DFT results

YPtAl in Pnma by r²SCAN → cell volume V 235.2 Å³, number of formula units Z 4
BaAs$_{2}$P in C2/m by r²SCAN → cell volume V (16 atoms) 434.6 Å³
Mg$_{4}$Sn$_{3}$SiN$_{8}$ in P3m1 by MACE-MPA-0 (machine-learned potential) → volume of the conventional unit cell 216.2 Å³, number of formula units Z 1
rhombohedral AgBiSe2 in R-3m by HSE → volume of the unit cell (hexagonal axes, Z = 3) 298.9 Å³
Ba$_{2}$CeMnO$_{5}$ in Pnma by HSE → unit cell volume 615.6 Å³, number of formula units Z 4
BaMg$_{2}$AuSi in Fmm2 by r²SCAN → cell volume (20 atoms) 488.1 Å³
SiBi$_{4}$Se$_{7}$ in P$\bar{3}$m1 by DFT-LDA → unit cell volume (12 atoms) 308.1 Å³
Mg5ZnSi2O10 in C2/m by rigid-ion Morse (force field) → cell volume 383.5 Å³, number of atoms in the cell 36
tungsten dioxydichloride (WO$_{2}$Cl$_{2}$) in Pmc2$_{1}$ by r2SCAN+rVV10 → unit cell volume 235.0 Å³, number of formula units Z 2
Cd2LaPt in Cmcm by r²SCAN → cell volume V (Z = 4) 373.4 Å³
Ca$_{2}$SnBr$_{6}$ in P$\bar{3}$m1 by r2SCAN+rVV10 → conventional cell volume (9 atoms) 294.3 Å³, volume per atom 32.70 Å³
KTiO(OH)$_{3}$ in R3 by HSE → volume of the unit cell (hexagonal axes, 27 atoms) 376.4 Å³
CsRb2Bi in Fm-3m by HSE → volume of the unit cell 758.2 Å³, number of formula units Z 4
BaScAgTe2Se in Cmcm by SG4 → cell volume V (24 atoms) 653.6 Å³, volume per atom 27.23 Å³
Y$_{4}$Hf$_{3}$ZrO$_{14}$ in R$\bar{3}$m by SevenNet-l3i5 (machine-learned potential) → cell volume V (hexagonal axes) 879.5 Å³, number of formula units Z 3
Ti6Ga2BC in C2/m by PET-OMAD-S (machine-learned potential) → unit cell volume (Z = 2) 282.3 Å³
HfNb3P2 in I4mm by r²SCAN → unit cell volume (12 atoms) 197.4 Å³
Sc4Bi3Te in Cmmm by r²SCAN → cell volume 427.7 Å³, number of atoms in the cell 16
SrCu in Pm$\bar{3}$m by MS-B86bl → cell volume 54.38 Å³, number of atoms in the cell 2, volume per atom 27.19 Å³
La$_{2}$NCl in R$\bar{3}$m by GGA-PBEsol → unit-cell volume (hexagonal axes, Z = 3) 252.2 Å³
LuAgMg$_{2}$S$_{4}$ in Cmmm by r²SCAN → volume of the conventional unit cell 309.8 Å³, number of atoms in the cell 16
Na5Bi3O10 in C2/m by r²SCAN → volume of the unit cell 517.7 Å³, number of formula units Z 2, volume per atom 14.38 Å³
ordered Sn$_{0.5}$Ge$_{0.5}$O$_{2}$ in P2$_{1}$/c by GGA-PBE → cell volume 133.5 Å³, number of atoms in the cell 12
NiTeBr in C2/m by r2SCAN+D3(BJ) → cell volume V (Z = 4) 271.6 Å³
C$_{3}$Si$_{2}$ in Imma by SCAN+rVV10 → unit cell volume 191.4 Å³, number of formula units Z 4
KAsH$_{4}$ in C2 by GGA-PBEsol → unit cell volume 173.2 Å³, number of formula units Z 2
Ga4Te5Se in P1 by PET-OMat-S+D3(BJ) (machine-learned potential) → volume of the unit cell 299.2 Å³, number of formula units Z 1
Fe$_{2}$PtPd$_{3}$Ir$_{2}$ in Pmmm by MACE-MPA-0 (machine-learned potential) → unit cell volume (Z = 1) 116.2 Å³, volume per atom 14.52 Å³
C24H12B2N4S4 in P-1 by r2SCAN+D3(BJ) → unit cell volume 559.3 Å³, number of formula units Z 1
Ta$_{3}$Ga in Pmmn by r2SCAN+SOC → cell volume V (Z = 2) 137.6 Å³, volume per atom 17.20 Å³
K$_{3}$Sc$_{3}$TcO$_{8}$ in R$\bar{3}$m by r²SCAN → unit cell volume (hexagonal axes, Z = 3) 642.1 Å³, volume per atom 14.27 Å³
Sc$_{4}$AsTeSe$_{3}$ in Cm by r²SCAN → unit cell volume 423.9 Å³, number of atoms in the cell 18, volume per atom 23.55 Å³